Simulation summary

SnPt3S4Se4 [P3m1], at 1 GPa by HSE06+D3(BJ) -> calculated band gap 0.2 eV
PbMgPF [P4/nmm] by DD-PBE0 -> calculated band gap 1.2 eV
NbV7B8 [C2], +2% biaxial strain in the (001) plane by HSE06 -> calculated band gap 0.0 eV
Zr2InN [P63/mmc], +1% uniaxial strain along [0001], other dimensions held by r²SCAN -> calculated band gap 0.0 eV
Ba3UZrS6 [R-3c] by r2SCAN+rVV10 -> calculated band gap 0.3 eV
YGe2 [P6/mmm] by r2SCAN+D3(BJ)+SOC -> calculated band gap 0.0 eV [observed: YGe2 (phase not stated): band gap = 0 eV (a metal, no gap)]
LaTaN3 [C2/m] by HSE06 -> calculated band gap 1.8 eV
Mg3FeO4 [C2/m] by HSE06 -> calculated band gap 3.5 eV
Nb3VO8F4 [Pmm2] by evGW0@r2SCAN -> calculated band gap 3.7 eV
Na3VSiO4(BO3) [P21/m] by HSE06 -> calculated band gap 3.1 eV
InIrO4 [P2/c] by HSE06 -> calculated band gap 0.7 eV
Cd3Se2Te(010) slab [Fdd2], 6.6 Å film by HSE06 -> calculated band gap 2.3 eV
ScGeNbO6 [P21/c] by r²SCAN -> calculated band gap 3.4 eV
Li2TaNbO4 [P-3m1], 2 + 2 superlattice by HSE06 -> calculated band gap 2.3 eV
AgIBr2 [C2/m] by WC -> calculated band gap 0.3 eV
thallium antimony telluride [R-3m], at 3 GPa by HSE06 -> calculated band gap 0.1 eV
Li2TaNbRu2Ge2 [P-4m2] by r²SCAN -> calculated band gap 0.6 eV
BaCaMn2Cl8 [P-3] by r2SCAN+U+rVV10 -> calculated band gap 4.6 eV
PbC4NH5S2 [P-1] by HSE06 -> calculated band gap 2.9 eV
YF3 [Pm-3m] by PBEsol -> calculated band gap 7.3 eV
K2TcBr2Cl4 [C2/m] by r2SCAN+rVV10 -> calculated band gap 2.0 eV
Rh3PtGa2 [P2/m], +1% biaxial strain in the (001) plane by HSE06 -> calculated band gap 0.0 eV
calcium nitride [C2/m] by GW (G0W0 from r2SCAN) -> calculated band gap 2.2 eV [observed: Ca3N2 (α, anti-bixbyite, Ia-3): band gap = 1.55 eV]
scheelite-type zirconium germanate by PBE0@PBE -> calculated band gap 6.7 eV
RbLi2PSe4 [I-42m] by r2SCAN+rVV10 -> calculated band gap 1.8 eV
Sc6Bi5Sb [C2/m] by HSE06 -> calculated band gap 0.0 eV
Mg3Cd3Se2Te4 [Cm] by PBEsol -> calculated band gap 1.2 eV
Y4PtTe2Se [P2/m] by HSE06 -> calculated band gap 0.0 eV
K3LaEr2Se6 [C2/m] by HSE06 (remark: 4f levels left out) -> calculated band gap 2.8 eV
molybdenum diselenide [P21/m], -1.2% biaxial strain in the (001) plane by PBEsol+DMFT -> calculated band gap 0.0 eV [observed: unstrained MoSe2 (2H, P63/mmc): band gap = 1.1 eV (indirect, bulk)]
RuPd3Ir2Si3 [Amm2] by HSE12s+SOC -> calculated band gap 0.0 eV
BiCu2O4 [Fddd] by r²SCAN -> calculated band gap 0.0 eV